{"compound": "Zn₁₀CaBa", "space_group": "Pmmm", "method": "DFT (r2SCAN)", "rigidity modulus [GPa]": 30.8, "Young's modulus E [GPa]": 79.4, "Poisson coefficient": 0.29, "ρ_calc [g cm⁻³]": 6.26, "bulk modulus B [GPa]": 62.1, "A_U": 0.60}
{"compound": "(100)-oriented A15 V₃As surface", "space_group": "Pm3̄n", "method": "DFT (PBEsol)", "surface formation energy [J m⁻²]": 2.65}
{"compound": "HfPd3", "space_group": "Pm-3m", "method": "DFT (r2SCAN)", "interband imaginary permittivity ε″ at 3 eV": 29, "interband imaginary permittivity ε″ at 5 eV": 8.7}
{"compound": "zirconium(IV) oxide", "space_group": "Pca2₁", "system": "arsenic at the oxygen position (AsO), site 4a at 0.13 0.43 0.36", "method": "hybrid DFT (HSE06)", "remark": "further charges may be stable", "(3+/+) level relative to the valence band maximum [eV]": 2.66, "(3+/+) level's depth below the conduction band minimum [eV]": 2.84, "(+/-) level relative to the valence band maximum [eV]": 3.27, "(+/-) level's depth below the conduction band minimum [eV]": 2.23}
{"compound": "RhNiLaCa", "space_group": "Amm2", "method": "DFT (r2SCAN)", "electron occupation of the 5d subshell per lanthanum atom": 2.3, "DOS-weighted average of E − E_F over occupied La 5d states [eV]": -2.04, "electron occupation of the 4f subshell per lanthanum atom": 0.2, "DOS-weighted average of E − E_F over occupied La 4f states [eV]": -1.59, "electron occupation of the 3d subshell per nickel atom": 9.0, "DOS-weighted average of E − E_F over occupied Ni 3d states [eV]": -1.35}
{"compound": "Al₂GaP₃", "space_group": "Cc", "method": "r2SCAN+SOC", "Seebeck coefficient along the maximum-conductivity direction at zero doping and T = 900 K [μV/K]": -240, "intrinsic S at T = 900 K along the principal axis with the second-largest σ [μV/K]": -216, "thermoelectric power of the undoped crystal along its least conducting principal axis at 900 K [μV/K]": -186}
{"compound": "Sr3GeO", "space_group": "Pnma", "system": "holes", "method": "r2SCAN+SOC", "remark": "The undoped crystal's own electrons and holes change the coefficient by 10 μV/K or more up to 10¹⁸ per cm³ at 600 K and up to 10¹⁹ at 900 K, and the second set's often at heavier doping and lower temperature too. Those values hang on the gap, and on giving electrons and holes the same relaxation time. r2SCAN usually makes a gap too narrow. HSE06 gives these bands a gap of 0.70 eV", "absolute Seebeck coefficient S(T = 600 K) at doping level N = 1e+18 cm⁻³ [μV/K]": 495, "absolute Seebeck coefficient S(T = 600 K) at doping level N = 1e+19 cm⁻³ [μV/K]": 324, "absolute Seebeck coefficient S(T = 600 K) at doping level N = 1e+20 cm⁻³ [μV/K]": 160}
{"compound": "Ga₈RhY₂", "space_group": "P4/mmm", "method": "DFT (r2SCAN)", "electron occupation of the 4p subshell per gallium atom": 1.9, "DOS-weighted average of E − E_F over occupied Ga 4p states [eV]": -3.49}
{"compound": "Co₄Hf₃Sc", "space_group": "Pmmm", "method": "DFT (r2SCAN)", "stiffness coefficient c11 [GPa]": 260, "stiffness coefficient c12 [GPa]": 84.6, "stiffness coefficient c13 [GPa]": 84.2, "stiffness coefficient c22 [GPa]": 250, "stiffness coefficient c23 [GPa]": 91.9, "stiffness coefficient c33 [GPa]": 248}
{"compound": "Sn₂Zn₂Ba", "space_group": "I4/mmm", "method": "DFT (r2SCAN)", "ω_p [eV]": 4.95, "√⟨v_F²⟩ [×10⁵ m/s]": 8.59, "ρ·λ [×10⁻¹⁶ Ω m²]": 19.6, "minimum plasma frequency [eV]": 2.37, "ω_p,max [eV]": 5.82, "product of resistivity and electron mean free path along the most favourable axis [×10⁻¹⁶ Ω m²]": 14.9}
{"compound": "Ir₇Ti₄Si₆", "space_group": "Im3̄m", "system": "scandium at the titanium position (ScTi), 1 in 8", "method": "vdW-DF3-opt1", "DOS within ~0.4 eV of E_F [states/eV per atom]": 0.488}
{"compound": "(110)-oriented Pd₂ScY surface", "space_group": "Fm3̄m", "system": "7.1 Å film", "method": "vdW-DF3-opt1", "DOS within ~0.2 eV of E_F [states/eV per atom]": 0.691}